Calculated properties

Within DFT (r2SCAN), ScRu$_2$Al (space group Imm2) is found to have a unit cell volume of 120.0 Å³ and a number of formula units Z of 2.